Calculated properties

compound, space group, system, method, remark, result
AmHfB₂O₆, "R3̄c, rhombohedral", -, r2SCAN shifted to the HSE06 gap, -, calculated optical absorption onset relative to Eg 0.30 eV; threshold energy for direct absorption of 10 per micrometer 2.93 eV; optical absorption coefficient for vertical transitions at a wavelength of 589 nm 0.00 per μm; limiting efficiency of a 0.5-micrometre-thick solar cell based on the direct absorption spectrum 7.6 %
PbCo₂La₂Si, "P4mm, tetragonal", -, r²SCAN, -, formation energy per atom -0.4 eV per atom
Sn₂AgYSe₄(100) surface, "P2/m, monoclinic", "top layer a half-occupied layer of YSn, then 2 Se, from the bulk band edges", HSE, -, CBM depth below vacuum 3.3 eV
La6NiGa2, P-62m, "(0001) surface, ending in La3Ga2 over La3Ni and, on the other side, ending in La3Ni over La3Ga2", r²SCAN, -, "averaged surface energy E_surf 0.82 J m-2; average of the principal surface stresses (mean of both faces, tension positive) 0.9 N/m"
ordered Cs₂Ge₀.₅Si₀.₅S₃, "Cm, monoclinic", -, r2SCAN+rVV10, -, number of 3p electrons per sulfur atom in filled states 4.9; band center ε_3p − E_VBM of occupied S states -1.51 eV
Ru2Al3, I4/mmm, -1% uniaxial strain along [100], HSE, without LO-TO splitting, ω_max(Γ) 420 cm-1
Sn₄CaTe₅, "R3̄m, rhombohedral", temperature: 300, Boltzmann equation in r2SCAN+rVV10, -, "isotropically averaged lattice contribution to the thermal conductivity at 300 K (vdW-corrected r2SCAN) 1.06 W/mK; 300 K lattice thermal conductivity (LTC) in the lowest-κ direction from r2SCAN Boltzmann transport calculations 0.93 W/mK; max/min LTC anisotropy at 300 K (DFT-r2SCAN + BTE) 1.20; mean relative phonon linewidth at 300 K (BTE, r2SCAN) 4.59 %; relative coherence contribution to the lattice thermal conductivity at 300 K (BTE, r2SCAN) 33.60 %"
Al₅Ni₄Ti(110) surface, "P4/mmm, tetragonal", slab thickness = 4.0 Å, GGA-PBEsol, -, D(E) averaged from about 0.2 eV below to about 0.2 eV above EF 0.624 states/eV per atom; spin polarization around the Fermi energy 4.52 %; maximum local spin moment 0.631 Bohr magnetons
ordered Zr₂.₅Ti₂.₅Ge₃, "Amm2, orthorhombic", -, r²SCAN, -, Im ε_inter at ħω = 0.5 eV 49; Im ε_inter at ħω = 0.75 eV 32; Im ε_inter at ħω = 1 eV 25; Im ε_inter at ħω = 1.25 eV 20; Im ε_inter at ħω = 1.5 eV 21; Im ε_inter at ħω = 2 eV 25
Cd₂HgTe₂Se, "Cmc2₁, orthorhombic", -, r2SCAN+rVV10, -, formation energy per atom -0.4 eV per atom
Co₄ZrSc, "F4̄3m, cubic", -, r²SCAN, -, formation energy per atom -0.2 eV per atom
Bi₂TeSe₂, "R3m, rhombohedral", -, r2SCAN+rVV10, -, "frequency-pressure slope of the highest phonon mode 2.5 cm-1/GPa; Gruneisen parameter of the highest phonon mode 0.40; lowest mode Grüneisen parameter γi, excluding modes below 50 cm-1 0.2; K0 30 GPa"
Co₂LiSi, "Fm3̄m, cubic", -, r2SCAN+rVV10, -, mean atomic volume 10 A^3/atom
Cs4PdP2S8, P-1, -, r2SCAN+rVV10, -, ratio of bulk modulus to shear modulus 1.88; longitudinal acoustic velocity 2.79 km s⁻¹; shear wave velocity 1.56 km s⁻¹; average elastic wave velocity vm 1.73 km s⁻¹; θD 166 K; minimum lattice thermal conductivity 0.34 W/mK
AgBa₂S₂I₂, "I4/mmm, tetragonal", -, r2SCAN+rVV10, -, Vzz(S) 16.2 ×10²¹ V/m²; quadrupole asymmetry parameter for sulfur 0.07; unsigned quadrupole coupling constant (QCC) of S 27.3 MHz; max. NQR freq. (S) 13.6 MHz; Vzz(I) -1.07 ×10²¹ V/m²; quadrupole asymmetry parameter for iodine 0.00
Sc3CoGa3Ge2, P-62m, "+1.5% uniaxial strain along [1-100], other dimensions held", HSE12s, -, calculated energy gap 0.0 eV